DFT results

r²SCAN run on Sc3Hf3FeTe2 (Amm2) finished: formation enthalpy = -0.58 eV/atom
r²SCAN+rVV10 run on SnGeTeS (R3m) finished: formation enthalpy = -0.22 eV/atom